{"formula": "WSeS", "sg": "C2/m", "xc": "PET-OMAD-S+D3(BJ) (machine-learned potential)", "energy per atom referenced to the C2/m-ordered phase with 65% unlike pairs [meV per atom]": 8.162}